r2SCAN+rVV10 run on orthorhombic SnMgBa2S5 (space group Cmc2_1, orthorhombic) finished: ΔE_hull = 72 meV atom⁻¹, cohesive energy (E_coh) = 4.42 eV/atom, volumetric mass density = 4.12 g/cc, ΔHf (incl. SOC) = -1.631 eV/atom
r2SCAN+rVV10 run on RbGdS2 (space group R-3m) finished: ΔE_hull = 0.0 meV atom⁻¹, cohesive energy (E_coh) = 4.96 eV/atom, volumetric mass density = 4.62 g/cc
r2SCAN+U run on triclinic VCoCsF6 (space group P-1, triclinic) finished: ΔE_hull = 0.0 meV atom⁻¹, volumetric mass density = 4.14 g/cc
r2SCAN+rVV10 run on AgZn2AlTe4 (space group I-42m) finished: ΔE_hull = 5 meV atom⁻¹, cohesive energy (E_coh) = 3.00 eV/atom, volumetric mass density = 5.52 g/cc, ΔHf (incl. SOC) = -0.451 eV/atom
r2SCAN run on Ruddlesden-Popper Al2La2SrO7 finished: ΔE_hull = 8 meV atom⁻¹, cohesive energy (E_coh) = 6.57 eV/atom, volumetric mass density = 6.09 g/cc
r2SCAN run on rhombohedral OsSc6O12 (space group R-3, rhombohedral) finished: ΔE_hull = 0.0 meV atom⁻¹, cohesive energy (E_coh) = 6.76 eV/atom, volumetric mass density = 5.04 g/cc, ΔHf (incl. SOC) = -3.272 eV/atom
r2SCAN run on trigonal Pd2NaS3 (space group P-3m1, trigonal) finished: ΔE_hull = 25 meV atom⁻¹, cohesive energy (E_coh) = 3.66 eV/atom, volumetric mass density = 4.50 g/cc
r2SCAN+U run on manganese(II) titanate-II finished: ΔE_hull = 37 meV atom⁻¹, volumetric mass density = 4.65 g/cc; vs experimental value: density = 4.68 g/cm³ (LiNbO3 structure (MnTiO3-II))